{"formula": "monoclinic Rh₃O₄F", "sg": "Cm", "xc": "r2SCAN", "incompressibility [GPa]": 115}